DFT results

## Mg₃ZnO₄ (magnesium zinc oxide) in R-3m, ε_[1-100] = +0.8%, uniaxial
DFT (PBEsol) results
cell volume per atom: 9.5 Å^3/atom

## intermetallic La₄Pd₂Zn₃Ag₃ in Fmm2
DFT (PBEsol) results
cell volume per atom: 22.4 Å^3/atom